Computed values

When hole-type charge carriers in Ag₂HgGeSe₃S (space group #8) is calculated with r²SCAN+SOC (remark: The undoped crystal's own electrons and holes change the coefficient by 10 μV/K or more up to 10¹⁹ per cm³ at 600 K and up to 10²⁰ at 900 K, and the second set's often at heavier doping and lower temperature too. Those values, of which some even have their sign reversed, hang on the gap, and on giving electrons and holes the same relaxation time. r2SCAN usually makes a gap too narrow. HSE06 gives these bands a gap of 0.82 eV), the highest power factor over relaxation time (with a coefficient of at least 100 microvolt per K, 300 K) is 11 ×10¹⁰ W/(m K² s).
We ran HSE06+SOC on hole-type charge carriers in Sr₃WO₆ (space group #14) (remark: The holes are so heavy that they may hop rather than move in bands, which the calculation assumes) and found that its highest power factor over relaxation time (300 K) is 16 ×10¹⁰ W/(m K² s), its highest power factor over relaxation time (600 K) is 17 ×10¹⁰ W/(m K² s) and its highest power factor over relaxation time (900 K) is 17 ×10¹⁰ W/(m K² s).
When electrons in Ba2CaB6O12 (space group R-3c) is calculated with HSE06+SOC, the highest power factor over relaxation time (300 K) is 3.2 ×10¹⁰ W/(m K² s), the highest power factor over relaxation time (600 K) is 8.7 ×10¹⁰ W/(m K² s) and the highest power factor over relaxation time (900 K) is 14 ×10¹⁰ W/(m K² s).
We ran r²SCAN+SOC on hole-type charge carriers in Ca₄LaO(BO₃)₃ (space group #8) and found that its highest power factor over relaxation time (300 K) is 6.2 ×10¹⁰ W/(m K² s), its highest power factor over relaxation time (600 K) is 9.8 ×10¹⁰ W/(m K² s) and its highest power factor over relaxation time (900 K) is 10 ×10¹⁰ W/(m K² s).
We ran r²SCAN+SOC on CB electrons in Al₂(PO₄)(OH)₃ (space group #12) and found that its highest power factor over relaxation time (300 K) is 2.9 ×10¹⁰ W/(m K² s), its highest power factor over relaxation time (600 K) is 8.2 ×10¹⁰ W/(m K² s) and its highest power factor over relaxation time (900 K) is 15 ×10¹⁰ W/(m K² s).
We ran r²SCAN+SOC on CB electrons in GeSb₂Se₄ (space group #166) (remark: The undoped crystal's own electrons and holes change the coefficient by 10 μV/K or more up to 10¹⁹ per cm³ at 600 K and up to 10¹⁹ at 900 K, and the second set's often at heavier doping and lower temperature too. Those values, of which some even have their sign reversed, hang on the gap, and on giving electrons and holes the same relaxation time. r2SCAN usually makes a gap too narrow. HSE06 gives these bands a gap of 0.30 eV) and found that its highest power factor over relaxation time (with a coefficient of at least 100 microvolt per K, 300 K) is 2.4 ×10¹⁰ W/(m K² s).
We ran r²SCAN+SOC on holes in CdMoTeO6 (space group P-421m) and found that its highest power factor over relaxation time (300 K) is 22 ×10¹⁰ W/(m K² s), its highest power factor over relaxation time (600 K) is 24 ×10¹⁰ W/(m K² s) and its highest power factor over relaxation time (900 K) is 22 ×10¹⁰ W/(m K² s).
When hole-type charge carriers in SrSiN₂ (space group #14) is calculated with r²SCAN+SOC, the highest power factor over relaxation time (300 K) is 11 ×10¹⁰ W/(m K² s), the highest power factor over relaxation time (600 K) is 29 ×10¹⁰ W/(m K² s) and the highest power factor over relaxation time (900 K) is 42 ×10¹⁰ W/(m K² s).
When CB electrons in Nb₂Ru₃Ge₂ (space group #160) is calculated with r²SCAN+SOC (remark: The undoped crystal's own electrons and holes change the coefficient by 10 μV/K or more up to 10¹⁸ per cm³ at 300 K, up to 10¹⁹ at 600 K and up to 10²⁰ at 900 K, and the second set's often at heavier doping and lower temperature too. Those values hang on the gap, and on giving electrons and holes the same relaxation time. HSE06 gives these bands a gap of 0.69 eV), the highest power factor over relaxation time (300 K) is 7.5 ×10¹⁰ W/(m K² s), the highest power factor over relaxation time (600 K) is 19 ×10¹⁰ W/(m K² s) and the highest power factor over relaxation time (900 K) is 30 ×10¹⁰ W/(m K² s).
We ran r²SCAN+SOC on hole-type charge carriers in Ca₅(PO₄)₃F (space group #176) (remark: The holes are so heavy that they may hop rather than move in bands, which the calculation assumes) and found that its highest power factor over relaxation time (600 K) is 6.4 ×10¹⁰ W/(m K² s).
We ran r²SCAN+SOC on holes in NbO2 (space group P21/c) (remark: The undoped crystal's own electrons and holes change the coefficient by 10 μV/K or more up to 10¹⁸ per cm³ at 300 K, up to 10²⁰ at 600 K and up to 10²¹ at 900 K, and the second set's often at heavier doping and lower temperature too. Those values, of which some even have their sign reversed, hang on the gap, and on giving electrons and holes the same relaxation time. r2SCAN usually makes a gap too narrow. HSE06 gives these bands a gap of 0.99 eV) and found that its highest power factor over relaxation time (300 K) is 13 ×10¹⁰ W/(m K² s), its highest power factor over relaxation time (600 K) is 19 ×10¹⁰ W/(m K² s) and its highest power factor over relaxation time (900 K) is 13 ×10¹⁰ W/(m K² s).
We ran r²SCAN+SOC on hole-type charge carriers in BaSrZn₂F₈ (space group #82) (remark: The holes are so heavy that they may hop rather than move in bands, which the calculation assumes) and found that its highest power factor over relaxation time (300 K) is 4.5 ×10¹⁰ W/(m K² s), its highest power factor over relaxation time (600 K) is 4.4 ×10¹⁰ W/(m K² s) and its highest power factor over relaxation time (900 K) is 4.0 ×10¹⁰ W/(m K² s).
We ran r²SCAN+SOC on hole-type charge carriers in orthorhombic perovskite BiInO₃ (space group #33) and found that its highest power factor over relaxation time (300 K) is 25 ×10¹⁰ W/(m K² s), its highest power factor over relaxation time (600 K) is 30 ×10¹⁰ W/(m K² s) and its highest power factor over relaxation time (900 K) is 28 ×10¹⁰ W/(m K² s).
When CB electrons in YCuSnSe₂S (space group #63) is calculated with r²SCAN+SOC, the highest power factor over relaxation time (300 K) is 21 ×10¹⁰ W/(m K² s), the highest power factor over relaxation time (600 K) is 46 ×10¹⁰ W/(m K² s) and the highest power factor over relaxation time (900 K) is 65 ×10¹⁰ W/(m K² s).
We ran HSE06+SOC on hole-type charge carriers in BaHfOS₂ (space group #123) and found that its highest power factor over relaxation time (with a coefficient of at least 100 microvolt per K, 300 K) is 11 ×10¹⁰ W/(m K² s).
We ran r²SCAN+SOC on hole-type charge carriers in SnS₂ (space group #166) and found that its highest power factor over relaxation time (300 K) is 78 ×10¹⁰ W/(m K² s), its highest power factor over relaxation time (600 K) is 120 ×10¹⁰ W/(m K² s) and its highest power factor over relaxation time (900 K) is 130 ×10¹⁰ W/(m K² s).